* monoclinic HfTe3 in P2_1/m: r2SCAN+rVV10 maximum phonon frequency 195 cm⁻¹, average phonon frequency 107 cm⁻¹, Debye temperature ΘD based on the mean phonon frequency ⟨ω⟩ 206 K, largest gap in the phonon spectrum 0 cm⁻¹, zero-point vibrational energy 20.0 meV atom⁻¹, cv at 298 K 0.173 J/(g K)
* K2PdPtBr6 in Fm-3m: r2SCAN+rVV10 closest Pt–Br contact distance 2.55 angstrom, closest Pd–Br contact distance 2.62 angstrom, closest K–Br contact distance 3.66 angstrom
* BiGaSe3 in P21/m: DFT (r2SCAN) r2SCAN Eg w/o SOC 0.73 eV
* YSi2(001) (I4_1/amd)/ZnAl2Se4(001) (I-4) junction, lattice match 2: r2SCAN+rVV10 (remark: this method failed a lab check: work of separation) work of separation 0.795 J m-2
* orthorhombic AgCuS in Pnma, Ag(Cu), growth conditions giving the lowest defect formation energy: r2SCAN with HSE06 band edges energy of defect formation with the Fermi level at the gap centre 0.24 eV
* TiSb2 in C2/m: DFT (r2SCAN) L* (CIELAB colour) 76, colour parameter a* 0.00, CIELAB yellow-blue coordinate b* 0.00, metric chroma C*ab 0.00
* monoclinic KPrP4O12 in P2_1: DFT (r2SCAN) elastic stiffness constant C44 28.6 GPa, elastic stiffness constant C55 50.5 GPa, elastic stiffness constant C66 40.3 GPa, elastic stiffness constant C15 -6.9 GPa, elastic stiffness constant C25 -10.1 GPa, elastic stiffness constant C35 -0.3 GPa
* stannite Cu2MgSnS4: DFT (r2SCAN) Fröhlich coupling constant α for electrons 0.235, electron polaron binding energy 9.1 meV, electron polaron effective mass 0.18 m₀, αh 0.517, Eb (hole polaron) 20 meV, average LO phonon energy 39 meV
* tetragonal ordered Zr0.8Ti0.2N in I4/m: DFT (r2SCAN) heat of formation -1.90 eV/atom
* monoclinic Na2CeSnCl8 in P2/m: hybrid DFT (HSE06) theoretical bandgap 0.39 eV
* hexagonal PrAuSn in P6_3mc: hybrid DFT (HSE06) σ/τ (undoped, 300 K) 41 ×10¹⁸ per Ω m s, σ/τ (undoped, 600 K) 45 ×10¹⁸ per Ω m s, σ/τ (undoped, 900 K) 50 ×10¹⁸ per Ω m s
* trigonal AgRuTeO6 in P-31c: DFT (r2SCAN) pressure derivative of the band gap -49.8 meV/GPa, theoretical change in band gap per unit volumetric strain 3.15 eV, theoretical derivative of the smallest direct gap with respect to ln V 3.19 eV, slope of ln(magnetic moment) vs. ln(volume) 0.52, bulk modulus 63.3 GPa
* ZnAlON in I212121: r2SCANh (remark: without LO-TO splitting) maximum zone-center phonon frequency (no LO-TO splitting) 795 cm⁻¹
* tetragonal AgCu2SbS4 in I-42m, electron transport: HSE06 + SOC thermopower at 300 K for a doping level of 1e+18 cm⁻³ -251 μV K⁻¹, thermopower at 300 K for a doping level of 1e+19 cm⁻³ -95 μV K⁻¹, thermopower at 300 K for a doping level of 1e+20 cm⁻³ -52 μV K⁻¹
* monoclinic YSnF7 in P2_1: DFT (r2SCAN) electric field gradient (EFG) Vzz at yttrium nuclei 4.90 ×10²¹ V/m², ηQ(Y) 0.63, electric field gradient (EFG) Vzz at tin nuclei -2.47 ×10²¹ V/m², ηQ(Sn) 0.78
* La6Ir3Au in P21/m: DFT (r2SCAN) heat of formation -0.78 eV/atom